compound & space group & method & result \\
\hline
orthorhombic ZrSiO$_{4}$ (zirconium silicate) & #51 & DFT-r2SCAN & unit cell volume 276.3 Å³; number of formula units Z 2 \\
trigonal Tl$_{4}$P$_{2}$O$_{7}$ (thallium pyrophosphate) & #164 & DFT-r2SCAN & unit-cell volume 217.6 Å³; number of formula units Z 1 \\